Simulation summary

Crystal & Space group & System & Theory & Remark & Magnetic moment [μB/atom] \\
\hline
Co₂Sb₃ & #167 & - & DFT (r2SCAN) & - & 0.14 \\
β-U₂N₃ & - & - & DFT-PBEsol & - & 0.60 \\
Rh4Co5Ni & P-6m2 & - & LDA (VWN) & - & 0.97 \\
La₄AlGe & #216 & - & DFT (r2SCAN) & - & 0.30 \\
Pb₂MnInBr₈ & #10 & - & r2SCAN+U+rVV10 & - & 0.00 \\
Am₂VO₄ & #139 & - & r2SCAN+U & - & 0.00 \\
BiCoO(AsO₄) & #2 & - & r2SCAN+U & - & 0.00 \\
Nb₂CoAl₄ & #8 & spin-polarized, FM & r2SCAN+rVV10 & - & 0.22 \\
Hf₅Fe₄Ga(101) surface & #123 & 9.2 Å thick layer & DFT-PBEsol & doubtful & 0.14 \\
K2NpW3O12 & R-3m & - & DFT (r2SCAN) & - & 0.00 \\
NiAlIO6 & P42nm & - & DFT (r2SCAN) & - & 0.00 \\
KTlRe2O8 & P21 & - & DFT (r2SCAN) & - & 0.00 \\
YVS₃ & #62 & - & DFT (r2SCAN) & - & 0.40 \\
Ti₆IrCo(100) surface & #139 & 10.6 Å thick layer & DFT-PBEsol & - & 0.00 \\
Sc₂O₃ & #167 & - & DFT (r2SCAN) & - & 0.00 \\
CrCoAs & #62 & - & DFT (r2SCAN) & - & 0.33 \\